DFT results

formula; symmetry; system; functional; result
B8 baria; -; oxygen-site sulfur; r²SCAN with HSE06 band edges; (0/2+) CTL below the CBM 3.06 eV
Mo2Ir5Pd; Amm2; -; r2SCAN meta-GGA; "Mo 4d projected DOS at the Fermi level (states/eV per Mo atom) 0.74; Ir 5d projected DOS at the Fermi level (states/eV per Ir atom) 0.59; Pd 4d projected DOS at the Fermi level (states/eV per Pd atom) 0.50"
La₈GeSe₄S₃; R3̄m; -; r²SCAN+rVV10; "interband part of Im ε(ω) at a photon energy of 0.5 eV 52; interband part of Im ε(ω) at a photon energy of 0.75 eV 13; interband part of Im ε(ω) at a photon energy of 1 eV 5.8; interband part of Im ε(ω) at a photon energy of 1.25 eV 3.2; interband part of Im ε(ω) at a photon energy of 1.5 eV 2.6; interband part of Im ε(ω) at a photon energy of 2 eV 4.0"
CsRbNa₂ZrTiO₆; Amm2; -; HSE06 hybrid DFT; bulk elastic modulus 54 GPa